According to r2SCAN + SOC, monoclinic CuSnSbSe3 [No. 11] (remark: The undoped crystal's own electrons and holes change the coefficient by 10 μV/K or more up to 10¹⁹ per cm³ at 600 K and up to 10²⁰ at 900 K, and the second set's often at heavier doping and lower temperature too. Those values, of which some even have their sign reversed, hang on the gap, and on giving electrons and holes the same relaxation time. r2SCAN usually makes a gap too narrow. HSE06 gives these bands a gap of 0.66 eV) has a thermoelectric power of the undoped crystal along its lowest-resistivity direction at room temperature of 431 μV K⁻¹, a thermoelectric power of the undoped crystal along its lowest-resistivity direction at 600 K of 215 μV K⁻¹, a thermoelectric power of the undoped crystal along its lowest-resistivity direction at 900 K of 119 μV K⁻¹, a 300 K undoped thermopower along the axis of second-highest σ of -462 μV K⁻¹, a 600 K undoped thermopower along the axis of second-highest σ of -270 μV K⁻¹ and a 900 K undoped thermopower along the axis of second-highest σ of -206 μV K⁻¹.

At the r2SCAN level, hexagonal Ba5Ga5Sb [No. 187] shows a ρ × λ (worst axis) of 102 ×10⁻¹⁶ Ω m².

At the r2SCAN+D3(BJ) level, triclinic CF5NS2 [No. 2] (biaxially strained by +1% in the (100) plane) shows an electron effective mass m* of 3.26 m0.

At the r2SCAN level, UCoH6 [R-3m] shows an EFG Vzz (Co) of -1.59 ×10²¹ V/m², a ηQ(Co) of 0.03, an absolute value of eQV_zz/h at the cobalt nucleus of 16.1 MHz, a position of the highest-frequency peak in the cobalt NQR spectrum of 3.46 MHz, an EFG Vzz (H) of 0.94 ×10²¹ V/m² and a ηQ(H) of 0.49.

According to r2SCAN+rVV10, a (01-1)-oriented surface of triclinic C20H32CdN4O6S2 [No. 2] (outermost layer H (out of C2O2NH2), subsurface H, 2 H (out of NH2), C2H (out of C3H3), CH2 (out of C3H3), N (out of NH2), 3 H, H, H, C2O2NH (out of C2O2NH2) and C2OH2) has an isotropic surface stress f (tensile positive) of 0.0 N/m.

At the r2SCAN level, Zr2RuIr3Si4 [P-4m2] shows a Zr-4d N(EF) per eV per Zr atom of 0.87, a Ru-4d N(EF) per eV per Ru atom of 0.39, an Ir-5d N(EF) per eV per Ir atom of 0.26 and a Si-3p N(EF) per eV per Si atom of 0.18.

According to PBEsol, tetragonal CaHfPt2 [No. 123] has a ρ0λ averaged over transport directions of 11.63 10⁻¹⁶ Ω m², a ρλ figure of merit for basal-plane transport of 11.24 10⁻¹⁶ Ω m², an out-of-plane (c-axis) ρλ product of 12.51 10⁻¹⁶ Ω m², a Poisson's ratio (Hill) of 0.327, a longitudinal sound speed in the polycrystalline material of 3.571 km/s and a transverse elastic wave velocity in the polycrystal of 1.809 km/s.

At the r2SCAN with HSE06 band edges level, Al_Si in orthorhombic MgSiAsP [No. 24] shows an E(0/-) - E_VBM of 0.05 eV and an E_CBM - E(0/-) of 1.84 eV.

According to r2SCAN + SOC, tetragonal Hg4CdTeSe4 [No. 119] (remark: The undoped crystal's own electrons and holes change the coefficient by 10 μV/K or more up to 10¹⁹ per cm³ at 300 K, up to 10²⁰ at 600 K and up to 10²⁰ at 900 K, and the second set's often at heavier doping and lower temperature too. Those values, of which some even have their sign reversed, hang on the gap, and on giving electrons and holes the same relaxation time. r2SCAN can close a real gap) has a σa/τ (undoped, 300 K) of 0.82 ×10¹⁸ per Ω m s, a σa/τ (undoped, 600 K) of 2.3 ×10¹⁸ per Ω m s, a σa/τ (undoped, 900 K) of 4.0 ×10¹⁸ per Ω m s, an intrinsic c-axis conductivity per unit relaxation time (σc/τ) at room temperature of 0.63 ×10¹⁸ per Ω m s, an intrinsic c-axis conductivity per unit relaxation time (σc/τ) at T = 600 K of 1.8 ×10¹⁸ per Ω m s and an intrinsic c-axis conductivity per unit relaxation time (σc/τ) at T = 900 K of 3.1 ×10¹⁸ per Ω m s.

At the r2SCAN+U and HSE06 level, Ni2PdTiO6 [R3] shows an optical dielectric constant of 7.30, an ε_ion of 16.1, an optical refractive index of 2.70, a birefringence of 0.010, a sub-bandgap reflectance of 0.211 and an electronic polarizability volume of 16.4 Å³ per formula unit.

At the r2SCAN with HSE06 band edges level, Ni on Mg's site in Ag2MgGeS4 [I-4] (remark: further charges may be stable) shows a N_unpaired (q = +1) of 3, a N_unpaired (q = 0) of 2 and a N_unpaired (q = -1) of 1.

Measurements on undoped ZnMoO4 (wolframite, P2/c) find a band gap of 3.22 eV. According to DSH+SOC, Se_O (3-fold site) in beta-zinc molybdate (1/32 substitution) has a calculated largest gap near EF of 2.544 eV and a calculated HOMO-LUMO gap of 2.544 eV.

According to r2SCAN, monoclinic Ba2BiCmO6 [No. 14] (at a temperature of 300 K) has an a-axis κph within one 100 nm crystallite of 1.6 W m⁻¹ K⁻¹, a κL ∥ b (within one 100 nm grain) of 1.6 W m⁻¹ K⁻¹ and a lattice thermal conductivity along the c axis within a single 100 nm grain of 1.3 W m⁻¹ K⁻¹.

According to r2SCAN+U, alluaudite-type Na2Fe3(PO4)3 has a b-axis electron effective mass of 6.5 m0 and an electron effective mass me* along the c direction of 23 m0.

According to SCAN0, trigonal KAgTiF6 [No. 149] has a calculated energy band gap of 5.6 eV.

According to HSE06, the (Ca_Y–F_O) defect complex in cubic yttrium oxide [No. 206] has a pair binding energy (energy released on pairing) for (Ca_Y–F_O) (q = +1) formed from Ca_Y (q = 0) + F_O (q = +1) of 0.30 eV and a pair binding energy (energy released on pairing) for (Ca_Y–F_O) (q = 0) formed from Ca_Y (q = -1) + F_O (q = +1) of 0.54 eV.

At the r2SCAN level, cubic YAgZn2 [No. 225] shows an average net Bader charge per Y atom of 1.54 e, an average net Bader charge per Ag atom of -0.70 e and an average net Bader charge per Zn atom of -0.42 e.

According to r2SCAN, Zr_V (q = 0) in rhombohedral Zr2V3W [No. 166] (relative to the pure elements, supercell of 24 atoms) has a formation enthalpy of 0.9 eV.

According to r2SCAN, rhombohedral Y5N [No. 166] has a magnetic polarization J of 0.044 T and a spin polarization P at the Fermi energy of -28 %.

At the r2SCAN + SOC level, tetragonal Ca2MnO3 [No. 139] shows a MAE/V of 0.11 MJ/m³ and a MCA energy of 0.054 meV per magnetic atom.

At the r2SCAN level, orthorhombic Al5P3S3 [No. 25] (at a temperature of 600 K) shows an a-axis κph within one 100 nm crystallite of 11 W m⁻¹ K⁻¹, a κL ∥ b (within one 100 nm grain) of 3.8 W m⁻¹ K⁻¹ and a lattice thermal conductivity along the c axis within a single 100 nm grain of 5.8 W m⁻¹ K⁻¹.

According to r2SCAN+rVV10, tetragonal Na2CuSnSe4 [No. 82] has a hull distance of 57 meV/atom, an E_coh per atom of 3.29 eV atom⁻¹, a crystal density of 4.44 g/cc and a formation energy E_f calculated with spin–orbit coupling (SOC) of -0.701 eV atom⁻¹.

At the r2SCAN + SOC level, electrons as charge carriers in orthorhombic MgHgSe2 [No. 31] shows a highest power factor normalised by the relaxation time at room temperature of 1.4 ×10¹⁰ W/(m K² s), a highest power factor normalised by the relaxation time at 600 K of 3.8 ×10¹⁰ W/(m K² s) and a highest power factor normalised by the relaxation time at 900 K of 6.8 ×10¹⁰ W/(m K² s).

At the LDA level, Na2AsH [I4mm] shows a calculated minimum direct energy gap of 0.886 eV.

At the r2SCAN level, tetragonal Sr2Ru7B8 [No. 84] shows a compression modulus of 205 GPa.

According to HSE06 + SOC, electrons as charge carriers in monoclinic BaPd(PO4)2 [No. 12] has a Seebeck coefficient α for a doping density of 1e+18/cm³ at 900 K of -781 μV K⁻¹, a Seebeck coefficient α for a doping density of 1e+19/cm³ at 900 K of -582 μV K⁻¹, a Seebeck coefficient α for a doping density of 1e+20/cm³ at 900 K of -384 μV K⁻¹ and a Seebeck coefficient α for a doping density of 1e+21/cm³ at 900 K of -184 μV K⁻¹.

At the r2SCAN level, triclinic BaThF6 [No. 2] shows a 5p-projected electron count per Ba site in the occupied bands of 5.9, an occupied Ba 5p band center relative to the valence band maximum of -8.25 eV, a 6d-projected electron count per Th site in the occupied bands of 1.1, an occupied Th 6d band center relative to the valence band maximum of -2.26 eV, a 5f-projected electron count per Th site in the occupied bands of 0.5 and an occupied Th 5f band center relative to the valence band maximum of -1.36 eV.

At the r2SCAN level, NiAs-type FeSb [P63/mmc] shows a Fe-3d N(EF) per eV per Fe atom of 0.71, a Sb-5s N(EF) per eV per Sb atom of 0.031 and a Sb-5p N(EF) per eV per Sb atom of 0.19.

At the r2SCAN+rVV10 level, monoclinic C8H8B2F4 [No. 14] shows a bulk-to-shear modulus ratio of 2.61, a P-wave velocity VP of 3.52 km/s, a sound velocity vT (shear mode) of 1.77 km/s, a Debye velocity of 1.99 km/s, a Debye temperature TD of 282 K and a minimum lattice contribution to the thermal conductivity of 0.89 W m⁻¹ K⁻¹.

According to r2SCAN, the Ti 2p level in orthorhombic La2TiO5 [No. 62] (reference: titanium, in space group 194) has a binding energy below the valence band edge of 455.01 eV, a ΔBE of 1.21 eV, an initial-state contribution to the binding energy shift of -0.87 eV and a core-hole screening contribution to the binding energy shift of 2.08 eV.

According to r2SCAN, tetragonal DyIrSi3 [No. 107] has a real part of the dielectric constant at a wavelength of 633 nm of 0.70 and an imaginary part of the dielectric function at 633 nm of 25.

According to r2SCAN, Ba2Pd6ZnIn [R-3] has a D(EF) of 0.41 per eV per atom.